Computed values

InGa3Sn2 [Cmmm] was studied in DFT (r2SCAN), where its distance to the convex hull equals 178 meV atom⁻¹, its cohesive energy E_c equals 2.73 eV atom⁻¹, its density of states at the Fermi level equals 0.42 per eV per atom, its γ_bare equals 5.94 mJ/(mol K²), its crystallographic density D_x equals 6.88 g/cm³ and its formation energy with SOC equals 0.181 eV atom⁻¹.